Computed values

## Na4MnOF4 in R3m
r²SCAN results
net magnetic moment: 0.00 μB/formula unit

## Zr3Cu2Zn in Fd-3m
r²SCAN results
net magnetic moment: 0.00 μB/formula unit

## Nb2Co3Sn2 in R3m
BEEF-vdW results
net magnetic moment: 2.11 μB/formula unit

## Al2GeTe2 in P3m1
r2SCAN+rVV10 results
net magnetic moment: 0.00 μB/formula unit

## Ge2BAs in I-42d
r²SCAN results
net magnetic moment: 0.00 μB/formula unit

## MnFeCoNi5 in Pmm2
GGA-PBEsol results
remark: another spin order may be lower
net magnetic moment: 10.37 μB/formula unit

## GdP5 in P21/m
r²SCAN results
remark: other calculations of this phase find no net moment
net magnetic moment: 7.00 μB/formula unit

## Co4PtPd2Ni3 in P4mm
GGA-PBEsol results
remark: another spin order may be lower
net magnetic moment: 9.98 μB/formula unit

## CaTl2P2 in P6_3/mmc
HSE results
net magnetic moment: 0.00 μB/formula unit

## MnAl in Pm-3m
RPBE results
remark: not the ground state
net magnetic moment: 0.00 μB/formula unit

## SrFe3Ge4O12 in C2
r²SCAN results
remark: another spin order may be lower
net magnetic moment: 4.04 μB/formula unit

## AgHgMnCl5 in Cc
r2SCAN+rVV10 results
net magnetic moment: 0.00 μB/formula unit

## FeCoNi in Imm2
WC results
net magnetic moment: 4.76 μB/formula unit

## PrHoAl4 in P6/mmm
BEEF-vdW results
remark: 4f moments left out
net magnetic moment: 0.00 μB/formula unit

## NbMnFe4 in P-6m2
GGA-PBEsol results
remark: another spin order may be lower
net magnetic moment: 9.76 μB/formula unit

## Sc2IrHg in Fm-3m
GGA-PBE results
net magnetic moment: 0.00 μB/formula unit